Computed values

CuPdAsS2 [No. 36]; r2SCAN meta-GGA; energy above hull: 0.0 meV/atom; cohesive energy: 3.73 eV/atom; states at Fermi level: 0.29 per eV per atom; unenhanced Sommerfeld coefficient: 3.40 mJ/(mol K²); density: 5.82 g/cm³
YCoAl [No. 189]; r2SCAN meta-GGA; energy above hull: 53 meV/atom; cohesive energy: 4.48 eV/atom; states at Fermi level: 0.62 per eV per atom; unenhanced Sommerfeld coefficient: 4.41 mJ/(mol K²); density: 5.34 g/cm³